Task: estimate the DFT-r2SCAN result for In2Sn2O7 in #227.
Answer: In 5s electron count per atom (filled states) 0.6, occupied In 5s band centre relative to the VBM -4.99 eV, In 5p electron count per atom (filled states) 0.7, occupied In 5p band centre relative to the VBM -3.27 eV, Sn 5s electron count per atom (filled states) 0.6 and occupied Sn 5s band centre relative to the VBM -6.50 eV

Q: What does mBEEF give for GaAl2P2Sb in #44?
A: The CBM effective mass is 0.21 mₑ.

Q: What does r²SCAN+rVV10 give for Ti2GaC(0001) covered by AuSn4(010)?
A: The work of separation is 3.43 J m-2, the shortest film–substrate distance is 2.80 Å and the Φ(film) − Φ(substrate) is -0.63 eV.

Task: estimate the DFT-r2SCAN result for Ti7Ge in #12.
Answer: formation enthalpy -0.17 eV/atom

Task: estimate the r²SCAN + SOC result for holes in BaSnV2O8 in C2/m.
Answer: Seebeck coefficient S at T = 900 K and doping concentration 1e+18 cm⁻³ 798 uV/K, Seebeck coefficient S at T = 900 K and doping concentration 1e+19 cm⁻³ 600 uV/K, Seebeck coefficient S at T = 900 K and doping concentration 1e+20 cm⁻³ 402 uV/K and Seebeck coefficient S at T = 900 K and doping concentration 1e+21 cm⁻³ 210 uV/K

Q: What does DFT-r2SCAN give for Cr5Ir in #123?
A: The Cr 3d electron count per atom (filled states) is 5.0, the occupied Cr 3d band center relative to the Fermi level is -2.63 eV, the Ir 5d electron count per atom (filled states) is 8.0 and the occupied Ir 5d band center relative to the Fermi level is -3.49 eV.

Q: What does DFT-r2SCAN give for Ho2Zn17 in R-3m?
A: The ρλ product along the least favorable axis is 20.5 ×10⁻¹⁶ Ω m².

Task: estimate the DFT-r2SCAN result for BiSc6O12 in #148.
Answer: cell volume per atom 11.8 Å³/atom

Task: estimate the PET-OMat-S (machine-learned potential) result for ScRh2CoB in #123.
Answer: C44 76.44 GPa, ν_H 0.272, v_L (polycrystal) 6.218 km s⁻¹, transverse sound velocity v_t of the polycrystalline aggregate 3.482 km s⁻¹ and Debye temperature from elastic constants 487.9 K

Task: estimate the DFT-r2SCAN result for a (110)-oriented surface of Hf6Sn2O in #225.
Answer: E_surf 1.49 J m-2

Q: What does r²SCAN + SOC give for PtSiS in #29?
A: The S_undoped(900 K) is -225 uV/K.

Task: estimate the DFT-r2SCAN result for Y7InS5 in #63.
Answer: cell volume per atom 23.2 Å³/atom

Task: estimate the DFT-r2SCAN result for a (120)-oriented surface of SiI2F2 in #42.
Answer: E_surf 0.03 J m-2

Q: What does DFT-PBEsol give for Nb2Ni in #129?
A: The cell volume per atom is 15.2 Å³/atom.

Task: estimate the DFT-r2SCAN result for MnCu5AgBe3 in #99.
Answer: formation enthalpy -0.02 eV/atom

Q: What does HSE06 + SOC give for holes in BaCa2In6O12 in P-6?
A: The largest ratio of power factor to scattering time at 300 K is 15 ×10¹⁰ W/(m K² s), the largest ratio of power factor to scattering time at 600 K is 18 ×10¹⁰ W/(m K² s) and the largest ratio of power factor to scattering time at 900 K is 20 ×10¹⁰ W/(m K² s).

Task: estimate the DFT-r2SCAN result for Cu8Ge2Si in #71.
Answer: plasma frequency 5.95 eV, root-mean-square Fermi velocity 9.22 ×10⁵ m/s, electrical resistivity times electron MFP 13.3 ×10⁻¹⁶ Ω m², ω_p,min 5.38 eV, largest principal value of ω_p 6.67 eV and resistivity × MFP along the best axis 10.6 ×10⁻¹⁶ Ω m²

Task: estimate the r²SCAN+rVV10 shifted to the HSE06 gap result for KPrS2 in #166.
Answer: n(E ⊥ c) at 589 nm 2.33 and refractive index for 589 nm light polarised parallel to the c-axis 2.18

Task: estimate the DFT-r2SCAN result for Ra2YbB6O12 in #148.
Answer: Yb 5d electron count per atom (filled states) 0.8, occupied Yb 5d band center relative to the Fermi level -7.81 eV, occupied Yb 4f band center relative to the Fermi level -0.07 eV, B 2p electron count per atom (filled states) 0.8 and occupied B 2p band center relative to the Fermi level -9.13 eV

Task: estimate the r²SCAN+rVV10 result for InP(110) covered by MnO(100).
Answer: work of separation 0.56 J m-2, shortest film–substrate distance 2.66 Å and interface dipole potential -0.43 eV

Task: estimate the HSE06 + SOC result for ScNbIr2Sb2 in #31.
Answer: relaxation-time-normalized electrical conductivity of the undoped crystal parallel to the a axis at 600 K 0.00083 ×10¹⁸ per Ω m s, relaxation-time-normalized electrical conductivity of the undoped crystal parallel to the a axis at 900 K 0.032 ×10¹⁸ per Ω m s, ratio of b-axis electrical conductivity to relaxation time at 600 K without doping 0.00015 ×10¹⁸ per Ω m s, ratio of b-axis electrical conductivity to relaxation time at 900 K without doping 0.0052 ×10¹⁸ per Ω m s, ratio of c-axis electrical conductivity to relaxation time at 600 K without doping 0.00066 ×10¹⁸ per Ω m s and ratio of c-axis electrical conductivity to relaxation time at 900 K without doping 0.025 ×10¹⁸ per Ω m s

Q: What does DFT-r2SCAN give for WNi9Zn2 in P4/mmm?
A: The DOS at E_F with SOC is 0.47 per eV per atom and the cohesive energy E_c including the spin-orbit interaction is 4.42 eV/atom.

Task: estimate the DFT-r2SCAN result for Ca4N2Te in #63.
Answer: ratio of bulk modulus to shear modulus 1.73, longitudinal elastic wave velocity (v_l) 5.52 km s⁻¹, shear-wave speed c_s 3.15 km s⁻¹, average sound speed v_avg 3.51 km s⁻¹, Debye temperature T_D 377 K and amorphous limit of the lattice thermal conductivity 0.86 W/(m·K)

Task: estimate the DFT-r2SCAN result for a (321)-oriented surface of Ni2B in #140 (spin-unpolarized).
Answer: E_surf 2.55 J m-2